Ca2Ir3ZnAl4 (P-4m2) / r2SCAN / reflectance at 450 nm: 55 % / reflectance at 550 nm: 58 % / reflectance at 633 nm: 67 % / reflectance at 650 nm: 68 %